First-principles data

Crystal, Space group, Method, Result
Co₃Pt₃Ni₂, Immm, EAM (force field), cell volume 195.5 Å³; number of atoms in the cell 16
KNaMgGeO₄, Pca2₁, r2SCAN+rVV10, unit cell volume 883.8 Å³; number of atoms in the cell 64
Ca₄PBiO, I4mm, SevenNet-0 (machine-learned potential), volume of the conventional unit cell (14 atoms) 348.8 Å³; volume per atom 24.91 Å³
lithium indium diselenide, R-3m, DFT-r2SCAN, "conventional cell volume (hexagonal axes, 12 atoms) 260.4 Å³; volume per atom 21.70 Å³"
Ba₂GaSn₃, P3m1, DFT-r2SCAN, conventional cell volume 204.1 Å³; number of formula units Z 1
Ti₈ON₃, Cmmm, DFT-r2SCAN, cell volume V 294.0 Å³; number of formula units Z 2
NbZn, P4/mmm, PET-MAD-S 1.6 (machine-learned potential), cell volume V (2 atoms) 31.70 Å³
Co6GaAlB6, Cmcm, DFT-r2SCAN, unit cell volume 505.7 Å³; number of formula units Z 4